| crystal | symmetry | case | functional | remark | result |
|---|---|---|---|---|---|
| rutile IrO<sub>2</sub>(100)/fcc Pd(110) stack, fit 2 | - | - | r²SCAN+rVV10 | - | work of separation per unit area 2.42 J/m2; shortest distance across the interface 1.99 Å; ΔΦ (IrO<sub>2</sub> relative to Pd) 1.34 eV |
| La2Zr2O7 | Cmc21 | - | r²SCAN | - | conduction-band Fröhlich electron–phonon coupling constant 4.26; e⁻ polaron binding energy 271 meV; mean LO phonon frequency ω<sub>LO</sub> 61 meV |
| monoclinic Ag<sub>2</sub>CdGeTe<sub>2</sub>Se<sub>2</sub> | C2 | holes | r²SCAN + spin-orbit coupling | The undoped crystal's own electrons and holes change the coefficient by 10 μV/K or more up to 10¹⁹ per cm³ at 600 K and up to 10²⁰ at 900 K, and the second set's often at heavier doping and lower temperature too. Those values, of which some even have their sign reversed, hang on the gap, and on giving electrons and holes the same relaxation time. r2SCAN usually makes a gap too narrow. HSE06 gives these bands a gap of 0.67 eV | thermoelectric power (TEP) at 900 K with doping of 1e+18 per cubic centimetre -107 uV/K; thermoelectric power (TEP) at 900 K with doping of 1e+19 per cubic centimetre 77 uV/K; thermoelectric power (TEP) at 900 K with doping of 1e+20 per cubic centimetre 289 uV/K; thermoelectric power (TEP) at 900 K with doping of 1e+21 per cubic centimetre 141 uV/K |
| scheelite calcium wolframate | - | holes | r²SCAN + spin-orbit coupling | - | thermoelectric power (TEP) at room temperature with doping of 1e+18 per cubic centimetre 700 uV/K; thermoelectric power (TEP) at room temperature with doping of 1e+19 per cubic centimetre 502 uV/K; thermoelectric power (TEP) at room temperature with doping of 1e+20 per cubic centimetre 313 uV/K; thermoelectric power (TEP) at room temperature with doping of 1e+21 per cubic centimetre 159 uV/K |
| orthorhombic Cd<sub>2</sub>HgZnTe<sub>4</sub> | Amm2 | - | PET-OMAD-S (machine-learned potential) | - | atomic volume 32.7 Å³/atom |
| tetragonal Ba<sub>4</sub>Mg<sub>3</sub>In | P4/mmm | - | r²SCAN | - | atomic volume 41.0 Å³/atom |
| rhombohedral SrTi(BO<sub>3</sub>)<sub>2</sub> | R-3 | - | r²SCAN | - | ω<sub>max</sub> 1401 1/cm; maximum longitudinal phonon frequency at the Gamma point 1400 1/cm; mean phonon frequency 517 1/cm; Θ<sub>D</sub> from the first moment of the phonon DOS 991 K; max. phononic bandgap width 205 1/cm; zero-point energy (ZPE) 96.1 meV per atom |
| orthorhombic LiAg<sub>2</sub>Cu<sub>2</sub> | Cmcm | - | PBEsol | - | speed of sound (shear waves, polycrystal) 2.097 km/s; Debye temperature (elastic) 291.7 K |
| orthorhombic DyRuSi | Pnma | - | r²SCAN | - | stiffness matrix element C<sub>44</sub> 69.8 GPa; stiffness matrix element C<sub>55</sub> 48.2 GPa; stiffness matrix element C<sub>66</sub> 85.8 GPa |
| orthorhombic PbO<sub>2</sub> (plumbic oxide) | Pnnm | at a pressure of 3 GPa | HISS | doubtful | calculated E<sub>g</sub> (direct) 1.735 eV |
| beta-TaON | P21/c | electrons | r²SCAN + spin-orbit coupling | - | thermoelectric power (TEP) at 600 K with doping of 1e+18 per cubic centimetre -596 uV/K; thermoelectric power (TEP) at 600 K with doping of 1e+19 per cubic centimetre -399 uV/K; thermoelectric power (TEP) at 600 K with doping of 1e+20 per cubic centimetre -216 uV/K; thermoelectric power (TEP) at 600 K with doping of 1e+21 per cubic centimetre -107 uV/K |
| Sr2PbO4 | Pbam | electrons | r²SCAN + spin-orbit coupling | - | thermoelectric power (TEP) at 600 K with doping of 1e+18 per cubic centimetre -469 uV/K; thermoelectric power (TEP) at 600 K with doping of 1e+19 per cubic centimetre -275 uV/K; thermoelectric power (TEP) at 600 K with doping of 1e+20 per cubic centimetre -109 uV/K |
| Ba3SrNb2O9 | P-3m1 | (01-11) surface, ending in Ba over O, from the bulk band edges | HSE06 | - | surface IP 4.74 eV |
| triclinic Tl<sub>2</sub>Ni(H<sub>2</sub>P<sub>2</sub>O<sub>7</sub>)<sub>2</sub>·2H<sub>2</sub>O | P-1 | - | r²SCAN+U+rVV10 | - | energy above hull (E<sub>hull</sub>) 0.0 meV per atom; density ρ 4.06 g/cc; SOC-corrected formation energy -1.736 eV/atom |
| tetragonal Rb<sub>2</sub>Li<sub>2</sub>Mg<sub>3</sub>H<sub>3</sub>F<sub>7</sub> | I4mm | - | r²SCAN+rVV10 | - | modulus of elasticity in shear 46 GPa; Young modulus 110 GPa |
| rhombohedral Na<sub>2</sub>ZnMnCl<sub>6</sub> | R3 | - | r²SCAN | - | maximum atom-resolved spin moment 4.402 μB |
| orthorhombic Hg<sub>4</sub>Se<sub>3</sub>Te | Pmn2<sub>1</sub> | neutral Hg vacancy defect (site 1 of 3), vs. pure elements, 32 atoms/cell | r²SCAN | doubtful | ΔE<sub>f</sub> 2.01 eV |
| delafossite PdCoO2 | R-3m | Si substituting for Co, 1 in 7 | r²SCAN | - | lattice parameter a 2.815 Å; cell length c 17.84 Å; mean distance between the dopant and its 6 nearest neighbours 1.795 Å; relative change in volume per atom -0.261 % |
| tetragonal BaPt<sub>4</sub>Zn<sub>9</sub> | I4/mcm | - | r²SCAN | - | lightness (L*) 84; CIELAB red-green coordinate a* 2; yellowness (b*) 9; metric chroma C*<sub>ab</sub> 9 |
| orthorhombic TiAs<sub>2</sub> (titanium diarsenide) | Pnnm | - | r²SCAN | - | modulus of elasticity in shear 75.4 GPa; Young modulus 185 GPa; negative ratio of transverse to axial strain 0.23; density ρ 6.36 g/cc; incompressibility K 113 GPa; universal elastic anisotropy (A<sub>U</sub>) 0.03 |
| rhombohedral Tl<sub>2</sub>GeTe<sub>3</sub>O<sub>12</sub> | R-3m | - | r²SCAN | - | basal-plane hole effective mass 4.3 m₀; c-axis hole effective mass 2.1 m₀ |
| orthorhombic CoAu<sub>4</sub>Cu<sub>3</sub> | Pmmm | - | PBEsol | - | net magnetic moment μ 0.20 μB per atom |
| tetragonal AuGa<sub>2</sub>Te<sub>4</sub> | P-42m | - | r²SCAN+rVV10 | - | atomic volume 30.4 Å³/atom |
| orthorhombic SrCaMgP<sub>2</sub> | Cmc2<sub>1</sub> | - | optB88-vdW | - | heat of formation -1.26 eV/atom |
| triclinic Al<sub>17</sub>O<sub>21</sub>N<sub>3</sub> | P1 | S on the N site, on the 1a site, fractional coordinates 0.48, 0.24, 0.51 | r²SCAN with HSE06 band edges | further charges may be stable | unpaired-electron count n<sub>unp</sub> at a net charge of +1 0.00; unpaired-electron count n<sub>unp</sub> at a net charge of 0 1 |
| Na2CdPtO4 | P2/m | - | r²SCAN | - | energy above hull (E<sub>hull</sub>) 43 meV per atom; cohesion energy 3.81 eV/atom; density ρ 7.21 g/cc; SOC-corrected formation energy -1.284 eV/atom |
| Li2ZnGa | F-43m | - | r²SCAN | - | reflectance difference between polarizations at 633 nm 0 points |
| trigonal KNaPuCl<sub>6</sub> | P-31c | - | r²SCAN+rVV10 | - | modulus of the Pu atomic spin moment with SO coupling 3.66 μB; total m<sub>s</sub> (with SOC) 3.84 μB per formula unit |
| trigonal Li<sub>2</sub>BaMnV<sub>2</sub>O<sub>8</sub> | P-3 | - | r²SCAN+U | - | density ρ 4.15 g/cc; energy above the lowest-energy combination of other phases -2 meV per atom |
| Cu2CdSiSe4 | I-42m | electrons | r²SCAN + spin-orbit coupling | The undoped crystal's own electrons and holes change the coefficient by 10 μV/K or more up to 10¹⁸ per cm³ at 900 K, and the second set's often at heavier doping and lower temperature too. Those values hang on the gap, and on giving electrons and holes the same relaxation time. r2SCAN usually makes a gap too narrow. HSE06 gives these bands a gap of 1.45 eV | peak τ-scaled power factor σS²/τ at 900 K under the constraint abs(S) ≥ 100 μV K⁻¹ 7.0 ×10¹⁰ W/(m K² s) |
| orthorhombic BaGeO<sub>3</sub>(001)/hexagonal MoS<sub>2</sub>(0001) stack | - | - | r²SCAN+rVV10 | - | work of separation per unit area 0.344 J/m2; shortest distance across the interface 2.91 Å; interface dipole potential step ΔV -0.478 eV |
| delta-NiIn | Pm-3m | - | r²SCAN | - | atomic volume 15.1 Å³/atom |